{"formula": "Ba4Ta2O9", "sg": "P-3m1", "xc": "DFT-HSE06", "total spin moment [μB/formula unit]": 0.00}
{"formula": "NaAgIrF6", "sg": "No. 163", "xc": "DFT-r2SCAN", "net magnetisation per formula unit [μ_B]": 1.00}
{"formula": "CuAl2PN4", "sg": "No. 82", "xc": "r2SCAN+rVV10", "magnetic moment [μB per formula unit]": 0.00}
{"formula": "LiTl2O2F3", "sg": "No. 166", "xc": "r2SCAN+rVV10", "total magnetic moment per formula unit [μB]": 0.00}
{"formula": "Rb2Pt3S4", "sg": "No. 69", "xc": "DFT-HSE06", "net magnetic moment [μB per formula unit]": 0.00}
{"formula": "PtPd4Ni4", "sg": "No. 139", "xc": "DFT-PBEsol", "magnetic moment [μB per formula unit]": 4.63}
{"formula": "MgGe2Se5", "sg": "No. 62", "xc": "r2SCAN+rVV10", "magnetic moment [μB/formula unit]": 0.00}
{"formula": "Li4Ba3Bi4", "sg": "No. 71", "xc": "DFT-r2SCAN", "total spin moment [μB per formula unit]": 0.00}
{"formula": "Li2CuRhO4", "sg": "No. 10", "xc": "r2SCAN+U", "total spin moment per formula unit [μB]": 0.00}
{"formula": "2H-germanium diiodide", "xc": "DFT-HSE06", "magnetic moment per formula unit [μB]": 0.00}
{"formula": "MnZn", "sg": "No. 51", "xc": "DFT-r2SCAN", "magnetic moment [μB/formula unit]": 0.00}
{"formula": "Co2Pd", "sg": "No. 164", "xc": "DFT-PBEsol", "magnetic moment [μB/formula unit]": 3.72}